DFT results

At the r2SCAN+rVV10 level, the sodium lanthanum telluride NaLaTe$_{2}$ (space group R$\bar{3}$m, #166) shows a total spin moment of 0.00 μB/formula unit. At the r²SCAN level, the magnesium titanium oxide MgTi$_{2}$O$_{4}$ (space group R3m, #160) shows a net magnetic moment of 0.00 μB per formula unit. According to r²SCAN, Y$_{2}$O$_{2}$S (space group Immm, #71) has a net magnetic moment of 0.00 μB per formula unit. At the PBE level, the titanium iron oxide TiFe$_{3}$O$_{6}$ (space group R3, #146) shows a total spin moment of 4.02 μB per formula unit.